First-principles data

| compound | space group | functional | remark | result |
|---|---|---|---|---|
| orthorhombic TiNd<sub>2</sub>O<sub>5</sub> | - | r²SCAN | without LO-TO splitting | highest Γ-point phonon frequency 846 cm⁻¹ |
| PdLi<sub>2</sub>O<sub>3</sub> | C2/m | r²SCAN | - | ΔH<sub>f</sub> -1.44 eV per atom |